DFT results

Task: estimate the PBEsol+SOC result for MoIr2Co [Amm2].
Answer: density of states within about 0.2 eV of the Fermi energy 0.759 states/eV per atom, maximum local spin moment 0.664 Bohr magnetons and largest single-atom μ_orb (magnitude) 0.030 Bohr magnetons

Task: estimate the r²SCAN result for Hf2NiPdCu2In2 [P-4m2].
Answer: shear modulus of elasticity 52.0 GPa, modulus of elasticity 140 GPa, Poisson's ratio 0.34, crystallographic density Dx 11.3 g/cc, B 148 GPa and elastic anisotropy index Aᵁ 1.9

Task: estimate the r²SCAN result for Y3GaO [Pm-3m].
Answer: shear modulus of elasticity 52.9 GPa, modulus of elasticity 133 GPa, Poisson's ratio 0.26, crystallographic density Dx 5.68 g/cc, B 91.0 GPa and elastic anisotropy index Aᵁ 0.04

Task: estimate the r²SCAN result for NiCuSn [P42/mmc].
Answer: Fermi-level DOS including spin-orbit effects 0.40 per eV per atom

Q: What does BEEF-vdW give for NiWF6 [R-3]?
A: The formation energy per atom is -2.23 eV per atom.

Q: What does r²SCAN give for Zr4MnBi2 [I4/mcm]?
A: The electronic DOS at the Fermi energy is 0.41 per eV per atom.

Q: What does r²SCAN give for Ru2Rh2NiAl5(110) surface [P4mm] (8.4 Å thick)?
A: The mean nearest-neighbour (NN) spacing is 2.507 angstrom, the film thickness t from the outermost nuclear positions is 6.362 angstrom and the shortest interatomic distance d_min is 2.382 angstrom.

Task: estimate the r²SCAN+SOC result for Heusler VFe2Ga (remark: doubtful: the gap is so narrow that the bands may be crossed or inverted).
Answer: calculated smallest valence-to-conduction band gap at the same k-point 0.426 eV

Task: estimate the PET-OMat-S+D3(BJ) (machine-learned potential) result for NbTe2Br2 [P-1] ((001)-plane biaxial strain: +1.5%).
Answer: lowest zone-center optical phonon frequency (negative if imaginary) 61.05 cm-1

Task: estimate the r²SCAN+rVV10 result for Ga3AlSb4 [P-43m].
Answer: elastic constant C11 88.1 GPa, elastic constant C12 40.3 GPa and elastic constant C44 43.2 GPa

Q: What does HSE06 with spin–orbit coupling give for hole-type charge carriers in O3-NaScO2?
A: The Seebeck coefficient S at T = 300 K and doping concentration 1e+18 cm⁻³ is 689 μV K⁻¹, the Seebeck coefficient S at T = 300 K and doping concentration 1e+19 cm⁻³ is 492 μV K⁻¹, the Seebeck coefficient S at T = 300 K and doping concentration 1e+20 cm⁻³ is 305 μV K⁻¹ and the Seebeck coefficient S at T = 300 K and doping concentration 1e+21 cm⁻³ is 148 μV K⁻¹.

Task: estimate the r²SCAN result for La3Ni7Zn2 [R-3m].
Answer: maximum ρλ over the transport axes 26.6 ×10⁻¹⁶ Ω m²